Computed values

the beryllium aluminum molybdenum oxide Be4Al5Mo3O16 [Pm] was studied in r2SCAN+U, where its cell volume V (Z = 1) equals 257.3 Å³. SrSnGeO5 [P-1] was studied in DFT (r2SCAN), where its cell volume V equals 216.8 Å³ and its number of atoms in the cell equals 16. Within r2SCAN+rVV10, the lithium manganese arsenide LiMnAs [P4/nmm] is found to have a cell volume V (6 atoms) of 94.44 Å³. the cesium tin fluoride Cs2SnF6 [Fm-3m] was studied in DFT-PBEsol, where its cell volume V (Z = 4) equals 756.7 Å³. Within DFT (r2SCAN), InCmS3 [Pmc21] is found to have a cell volume V (10 atoms) of 233.6 Å³. ZrSn4S4Se6 [P3m1] was studied in rev-vdW-DF2, where its cell volume V (Z = 1) equals 372.4 Å³ and its volume per atom equals 24.82 Å³. zinc blende BeS was studied in DFT-PBEsol, where its cell volume V (Z = 4) equals 113.1 Å³ and its volume per atom equals 14.14 Å³. Within DFT (LDA), the tantalum nickel silicide Ta4NiSi [I422] is found to have a cell volume V of 182.3 Å³ and a number of atoms in the cell of 12. BaCdCuAs2 [I-4m2] was studied in PET-OMAD-S (machine-learned potential), where its cell volume V equals 225.7 Å³ and its number of atoms in the cell equals 10. Cd4Sn4Se5STe2 [I4mm] was studied in DFT-PBEsol, where its cell volume V (32 atoms) equals 803.0 Å³ and its volume per atom equals 25.09 Å³. Cs2Pb2BrCl5 [I4/mmm] was studied in DFT-PBEsol, where its cell volume V equals 724.7 Å³ and its number of formula units Z equals 2. Within DFT (r2SCAN), the magnesium iridium oxide Mg3IrO6 [Ia-3] is found to have a cell volume V of 852.8 Å³ and a number of formula units Z of 8. the erbium iridium phosphide ErIrP [I4_1md] was studied in DFT (r2SCAN), where its cell volume V equals 218.4 Å³ and its number of atoms in the cell equals 12. TaMoGa intermetallic [I4mm] was studied in DFT (LDA), where its cell volume V equals 93.21 Å³, its number of atoms in the cell equals 6 and its volume per atom equals 15.53 Å³. Within DFT (r2SCAN), Hg4MgSe2Te3 [R3m] is found to have a cell volume V (hexagonal axes) of 975.6 Å³ and a number of formula units Z of 3. Within DFT (r2SCAN), NiRu63 intermetallic [Fmm2] is found to have a cell volume V (256 atoms) of 3443 Å³ and a volume per atom of 13.45 Å³. Within DFT-PBEsol, CsYTe2 [P63/mmc] is found to have a cell volume V (Z = 2) of 302.2 Å³. double perovskite Ba2ScTaO6 [Fm-3m] was studied in DFT (r2SCAN), where its cell volume V equals 564.9 Å³, its number of formula units Z equals 4 and its volume per atom equals 14.12 Å³. the strontium yttrium gallium arsenide SrYGa2As3 [P3m1] was studied in DFT (r2SCAN), where its cell volume V (Z = 1) equals 173.6 Å³ and its volume per atom equals 24.80 Å³. Within DFT-PBE, the cobalt nickel silicide CoNi3Si4 [Pmc2_1] is found to have a cell volume V (Z = 2) of 193.7 Å³. Within DFT-PBEsol, AlB4N3P2 [R3m] is found to have a cell volume V (hexagonal axes, 30 atoms) of 272.5 Å³. AuZn3 intermetallic [Pm-3m] was studied in AM05, where its cell volume V equals 58.23 Å³ and its number of formula units Z equals 1. Within PBE+D3(BJ), the hafnium tin selenide HfSnSe4 [P2/m] is found to have a cell volume V of 151.0 Å³, a number of formula units Z of 1 and a volume per atom of 25.16 Å³. HfVTa4Nb4 intermetallic [P-1] was studied in DFT (r2SCAN), where its cell volume V (Z = 1) equals 179.6 Å³ and its volume per atom equals 17.96 Å³. Within SevenNet-l3i5 (machine-learned potential), the cadmium ruthenium fluoride CdRuF6 [R-3] is found to have a cell volume V (hexagonal axes) of 376.1 Å³ and a number of atoms in the cell of 24. Within PBE+U, the cesium rubidium chromium oxide Cs2Rb2Cr2O5 [C2/c] is found to have a cell volume V (44 atoms) of 989.6 Å³. Within DFT (r2SCAN), NdZr2Mn6Si6 [I4/mmm] is found to have a cell volume V (Z = 2) of 455.1 Å³ and a volume per atom of 15.17 Å³. Ti3V3BP2 [P-62m] was studied in DFT (r2SCAN), where its cell volume V (9 atoms) equals 116.2 Å³ and its volume per atom equals 12.91 Å³. the lead manganese oxide PbMn2O6 [P-31m] was studied in DFT-PBEsol (remark: not the ground state), where its cell volume V (9 atoms) equals 97.37 Å³ and its volume per atom equals 10.82 Å³. Mn2FeAs2O8 [P21/c] was studied in PBE+U, where its cell volume V equals 390.3 Å³ and its number of formula units Z equals 2. CdZn2Se2Te [P3m1] was studied in DFT (r2SCAN), where its cell volume V (Z = 2) equals 319.6 Å³. SnGe4C7 [P3m1] was studied in DFT-PBEsol, where its cell volume V equals 136.1 Å³ and its number of formula units Z equals 1.